Calculated properties

ScSbTe3 in R3m | derived from perturbation theory for the dielectric response (r²SCAN) | highest principal index of refraction 4.48 | average Born effective charge of Sb 4.99 e
Heusler GaFe₂V | r²SCAN | lowest optical phonon frequency at Γ (imaginary shown as negative) 233.4 cm^-1